At the PBE0 level, SrTiF₆ in R3̄, #148 shows a cell volume V (hexagonal axes) of 316.6 Å³, a number of atoms in the cell of 24 and a volume per atom of 13.19 Å³.

At the DFT (PBE) level, Ce₂Sn₉As₉ in R3̄m, #166 shows a cell volume (hexagonal axes, 60 atoms) of 1571 Å³ and a volume per atom of 26.19 Å³.

According to DFT (LDA), NiMoP2 in P63/mmc has a volume of the unit cell of 103.5 Å³ and a number of atoms in the cell of 8.

According to r²SCAN+rVV10, Cd3Sn2TeI6Br2 in P-3m1 has a volume of the unit cell (Z = 1) of 485.8 Å³.

At the hybrid DFT (HSE06) level, rutile SnO₂ shows a cell volume (Z = 2) of 72.33 Å³ and a volume per atom of 12.05 Å³.

According to PET-OMat-S (machine-learned potential), Ni₈GeSi₃ in Pm, #6 has a cell volume V of 134.4 Å³ and a number of formula units Z of 1.

At the r²SCAN+rVV10 level, Ta₆CrMo₅ in Immm, #71 shows a volume of the conventional unit cell (Z = 2) of 388.8 Å³.

According to MACE-MPA-0 (machine-learned potential), MnFe₄Pt₃ in Pmm2, #25 (remark: not the ground state) has a volume of the unit cell of 110.2 Å³ and a number of atoms in the cell of 8.

At the HSE06+D3(BJ) level, Ta₂NbSnS₈ in Pmm2, #25 shows a unit-cell volume (Z = 1) of 230.0 Å³ and a volume per atom of 19.16 Å³.

According to GAM, Ti₃MoRu₂ in P4/mmm, #123 has a cell volume (Z = 1) of 90.02 Å³ and a volume per atom of 15.00 Å³.

At the r²SCAN+rVV10 level, CoCr₃Te₈ in C2/m, #12 shows a conventional cell volume (24 atoms) of 604.6 Å³.

At the DFT (PBEsol) level, Hf4CoSi in I422 shows a unit cell volume (12 atoms) of 211.9 Å³.

At the DFT (PBEsol) level, Pt3Ag2Au in P4/mmm shows a cell volume V (Z = 1) of 94.76 Å³.

According to DFT (PBE), TaNb₂C₃ in P3̄m1, #164 has a conventional cell volume (6 atoms) of 67.29 Å³ and a volume per atom of 11.22 Å³.

At the r²SCAN+U level, CrTaOF₅ in P1, #1 shows a volume of the unit cell of 127.0 Å³ and a number of formula units Z of 1.

At the DFT (r2SCAN) level, Zr2In in P63/mmc shows a unit cell volume of 134.2 Å³ and a number of atoms in the cell of 6.

According to DFT (r2SCAN), V12Sn3Sb in Pmmm has a volume of the conventional unit cell (Z = 1) of 246.9 Å³.

At the DFT (r2SCAN) level, Ca₂Mg₅Pt₃ in Cmc2₁, #36 shows a volume of the conventional unit cell of 838.4 Å³ and a number of formula units Z of 4.

According to MACE-MPA-0 (machine-learned potential), GaGeO₃ in P3̄1m, #162 has a unit cell volume of 129.9 Å³ and a number of atoms in the cell of 10.

According to MACE-MPA-0 (machine-learned potential), In₅GaN₆ in Pmm2, #25 has a unit cell volume (Z = 1) of 184.3 Å³.

According to DFT (r2SCAN), FeCoSi in P3̄m1, #164 has a conventional cell volume (6 atoms) of 64.08 Å³ and a volume per atom of 10.68 Å³.

According to DFT (PBEsol), Ni₃Au₂Ga in Cmmm, #65 has a cell volume V (Z = 2) of 157.0 Å³.

At the r²SCANh level, Ga2SnTe in I-42d shows a unit-cell volume (Z = 4) of 475.0 Å³ and a volume per atom of 29.69 Å³.

According to r²SCAN+rVV10, CsNa₂BSeS₂ in Pmmn, #59 has a unit cell volume (Z = 2) of 359.5 Å³.

According to DFT (PBEsol), Hf₂Ga in I4/mcm, #140 has a unit cell volume of 229.6 Å³ and a number of formula units Z of 4.

At the PBEsol+D3(BJ) level, ZnSiS₃ in R3̄, #148 shows a unit cell volume (hexagonal axes) of 489.9 Å³ and a number of formula units Z of 6.

According to AM05, CuNiSb2 in P-3m1 has a unit cell volume (4 atoms) of 71.23 Å³.

According to DFT (r2SCAN), sulvanite-type Cu3TaS4 in P-43m has a conventional cell volume of 165.8 Å³ and a number of atoms in the cell of 8.

At the DFT (r2SCAN) level, TaNbSi₃C₅ in P3m1, #156 shows a unit-cell volume of 119.2 Å³ and a number of atoms in the cell of 10.

According to DFT (PBEsol), MgZnCd₄O₆ in Cm, #8 has a unit cell volume of 350.8 Å³, a number of atoms in the cell of 24 and a volume per atom of 14.62 Å³.

According to DFT (r2SCAN), hexagonal Li3Sb in P63/mmc has a cell volume (Z = 2) of 157.7 Å³.

According to DFT (r2SCAN), TlSiO₃ in P3̄1m, #162 has a volume of the unit cell (10 atoms) of 145.8 Å³.